Calculated properties

compound	space group	method	remark	bulk modulus divided by modulus of rigidity	longitudinal sound velocity [km/s]	transverse acoustic velocity [km/s]	Debye velocity [km/s]	θ_Debye [K]	minimum lattice thermal conductivity κ_min [W m-1 K-1]
KNa2Ni2O4	P21/c	r²SCAN+U	-	2.17	5.24	2.80	3.13	388	1.0
weberite-type Y3TaO7	C222_1	r²SCAN	-	1.70	6.45	3.70	4.11	517	1.4
La2CoGeO6	P2_1/c	r²SCAN+U	-	2.18	6.17	3.29	3.68	479	1.4
MnFeIr6	P4/mmm	r²SCAN	metallic, and in good metals electrons carry most of the heat	1.80	5.20	2.94	3.27	405	1.1
Ta5Cr	C2/m	r²SCAN	metallic, and in good metals electrons carry most of the heat	3.58	4.22	1.90	2.15	248	0.68
BaMo2(P2O7)2	C2/c	r²SCAN+U	-	1.43	5.44	3.27	3.62	455	1.2
Sb3O4Cl	P2/c	r²SCAN	-	2.18	3.43	1.83	2.04	231	0.57
Pt3Zn	I4/mmm	r²SCAN	metallic, and in good metals electrons carry most of the heat	3.28	4.25	1.98	2.23	270	0.76
Cu3GaAl2Se6	C2	r²SCAN	-	2.24	4.75	2.51	2.81	300	0.70
Sc2NpO6	P4_2/mnm	r²SCAN	-	2.31	6.59	3.45	3.86	492	1.4
Mg4Cu3	P6/mmm	r²SCAN	metallic, and in good metals electrons carry most of the heat	1.70	5.50	3.16	3.51	411	1.0
AuSbS3	P2_1/c	r²SCAN+rVV10	-	1.73	2.43	1.39	1.54	155	0.33